* V2O5 (Cc): HSE03 cell volume V 496.0 Å³, number of formula units Z 4
* Y2Ni5Pt5 (Pmmm): r2SCAN meta-GGA cell volume V 189.1 Å³, number of formula units Z 1
* Mn2SeTe (P3m1): DFT (PBE) (remark: not the ground state) cell volume V 116.2 Å³, number of formula units Z 1, volume per atom 29.05 Å³
* Ga7P2As2Sb3 (R3m): DFT (PBEsol) cell volume V (hexagonal axes) 1023 Å³, number of atoms in the cell 42
* kuksite (Pb3Zn3(TeO6)(PO4)2): HSE06 hybrid DFT cell volume V 322.0 Å³, number of atoms in the cell 23
* TiPtS2Se2 (P2/m): PBE+D3(BJ) cell volume V 118.2 Å³, number of formula units Z 1
* CaHf(AsO4)2 (C2/m): r2SCAN meta-GGA cell volume V 336.7 Å³, number of atoms in the cell 24, volume per atom 14.03 Å³
* Ti2TcSn (Fm-3m): r2SCAN meta-GGA cell volume V 265.9 Å³, number of atoms in the cell 16, volume per atom 16.62 Å³
* AlB3N4 (P-43m): GFN1-xTB (tight binding) cell volume V (Z = 1) 57.88 Å³
* Na2CuFeO4 (C2/m): r2SCAN+U cell volume V (32 atoms) 330.6 Å³, volume per atom 10.33 Å³
* MgRhBi (F-43m): r2SCAN meta-GGA cell volume V (12 atoms) 256.8 Å³
* LaHf2Ni (P4/mmm): BEEF-vdW cell volume V 87.21 Å³, number of atoms in the cell 4
* Pd2Al (Cmc21): DFT-LDA cell volume V 171.6 Å³, number of formula units Z 4
* InGaAsSb (R3m): DFT (PBE) cell volume V (hexagonal axes, 12 atoms) 361.1 Å³
* K3La2PrO6 (C2/m): r2SCAN meta-GGA cell volume V (Z = 2) 442.6 Å³
* ScInCS (P2/m): r2SCAN meta-GGA cell volume V (Z = 2) 128.9 Å³
* FeSnO3F (Amm2): r2SCAN+U cell volume V (12 atoms) 140.0 Å³
* PVO4 (I4_1/amd): DFT (PBEsol) cell volume V (24 atoms) 232.8 Å³
* TiWAl (Fmm2): PW91 cell volume V 584.1 Å³, number of atoms in the cell 36
* Zn3SSe2 (Cc): PET-OMAD-S (machine-learned potential) cell volume V 510.1 Å³, number of formula units Z 4, volume per atom 21.25 Å³
* Hf4Zr2CoBi2 (Amm2): r2SCAN meta-GGA cell volume V (Z = 2) 387.2 Å³
* Au2CO3 (P2_1/m): r2SCAN meta-GGA cell volume V (12 atoms) 164.8 Å³, volume per atom 13.73 Å³
* Cs2Rb2MgCd3P4 (Fmm2): r2SCAN meta-GGA cell volume V 1380 Å³, number of formula units Z 4
* ZrSe2S (P2_1/m): optB86b-vdW cell volume V 180.0 Å³, number of formula units Z 2